Compound & Symmetry & Method & Result \\
\hline
LiCo6Ge6 & P6/mmm & r²SCAN & volume of the conventional unit cell 163.9 Å³; number of atoms in the cell 13; volume per atom 12.61 Å³ \\
YScSi & I4/mmm & MACE-MPA-0 (machine-learned potential) & unit cell volume 274.3 Å³; number of formula units Z 4 \\
KInTe$_{2}$ & I4/mcm & PET-OMat-S (machine-learned potential) & conventional cell volume 584.0 Å³; number of formula units Z 4 \\
Ag$_{4}$FeCo$_{3}$O$_{8}$ & R$\bar{3}$m & PBE+U & unit-cell volume (hexagonal axes, Z = 3) 527.0 Å³; volume per atom 10.98 Å³ \\
Ta$_{2}$MnRu & P4/mmm & r²SCAN & cell volume V 59.80 Å³; number of atoms in the cell 4 \\
Nb$_{2}$MoRu$_{4}$Ag & P4/mmm & MACE-MPA-0 (machine-learned potential) & unit cell volume 124.9 Å³; number of formula units Z 1; volume per atom 15.61 Å³ \\
CoNi$_{3}$Al$_{2}$ & P2/m & SevenNet-l3i5 (machine-learned potential) & unit cell volume (6 atoms) 69.37 Å³ \\
Li3YAs2 & C2/m & WC & cell volume 207.0 Å³; number of formula units Z 2; volume per atom 17.25 Å³ \\
C$_{16}$H$_{10}$F$_{4}$I$_{2}$N$_{6}$O$_{2}$ & P$\bar{1}$ & r2SCAN+rVV10 & volume of the unit cell (Z = 1) 458.4 Å³ \\
Rb$_{2}$Li$_{2}$ZrTe$_{4}$ & Ibam & r²SCAN & conventional cell volume (Z = 4) 1292 Å³; volume per atom 35.88 Å³ \\
TiSiO$_{4}$ & C2 & PBEsol & cell volume (Z = 4) 434.7 Å³; volume per atom 18.11 Å³ \\
LaSm$_{3}$Bi$_{8}$O$_{18}$ & Cm & r²SCAN & unit cell volume 1054 Å³; number of formula units Z 2; volume per atom 17.57 Å³ \\